Within LDA, HfTiMoCo [P4mm, #99] is found to have a total magnetic moment of 0.00 μB per formula unit. YTa3N6 [P21/m, #11] was studied in LDA, where its total magnetic moment equals 0.00 μB per formula unit. Within r2SCAN, Pd5Hg2In4 [I4/mmm, #139] is found to have a total magnetic moment of 0.00 μB per formula unit. Within r2SCAN, LuPt [Pnma, #62] is found to have a total magnetic moment of 0.00 μB per formula unit. Within HISS, TiNb2Pb [P42/mmc, #131] (remark: another spin order may be lower) is found to have a total magnetic moment of 1.34 μB per formula unit. Within r2SCAN, BaCoF4 [Cmc21, #36] is found to have a total magnetic moment of 0.00 μB per formula unit. BaPa2O6 [P63/mmc] was studied in r2SCANh, where its total magnetic moment equals 0.00 μB per formula unit. Within r2SCAN+rVV10, CsCl-type thorium monotelluride is found to have a total magnetic moment of 0.00 μB per formula unit. Within r2SCAN+U+rVV10, InCrBr3 [P21/c, #14] is found to have a total magnetic moment of 0.00 μB per formula unit. HfMnAu4 [P4/mmm, #123] was studied in r2SCAN, where its total magnetic moment equals 4.23 μB per formula unit. Within r2SCAN+U, KNiSbO4 [C2, #5] is found to have a total magnetic moment of 0.00 μB per formula unit. Within r2SCAN+rVV10, CdZnGe2Sb4 [I-4, #82] is found to have a total magnetic moment of 0.00 μB per formula unit. Sr2MnO3F [P4/nmm, #129] was studied in optB88-vdW (remark: not the ground state), where its total magnetic moment equals 4.00 μB per formula unit. Within PBEsol, MnPd2Ni [Pmm2, #25] (remark: another spin order may be lower) is found to have a total magnetic moment of 4.66 μB per formula unit. Mg2Ni3Ga [R-3m, #166] was studied in r2SCAN, where its total magnetic moment equals 0.00 μB per formula unit. MnHgTe2 [R-3m, #166] was studied in HSE06 (remark: another spin order may be lower), where its total magnetic moment equals 3.31 μB per formula unit. GeAs4Se7 [P-3m1, #164] was studied in r2SCAN+rVV10, where its total magnetic moment equals 0.00 μB per formula unit. Within WC, Fe4Rh5Zn [P4/mmm, #123] (remark: another spin order may be lower) is found to have a total magnetic moment of 17.17 μB per formula unit. Tl3BS3 [P21/m, #11] was studied in r2SCAN+rVV10, where its total magnetic moment equals 0.00 μB per formula unit. Within BEEF-vdW, Ba4ZrSn2RuO12 [R-3m, #166] (remark: another spin order may be lower) is found to have a total magnetic moment of 2.00 μB per formula unit. Sr4V4O11 [Pm, #6] was studied in HSE06, where its total magnetic moment equals 0.00 μB per formula unit. Within r2SCAN, Sr2In3N2 [C2/m, #12] is found to have a total magnetic moment of 0.00 μB per formula unit. Within r2SCANh, Ba8Zn15SnO24 [Fmm2, #42] is found to have a total magnetic moment of 0.00 μB per formula unit.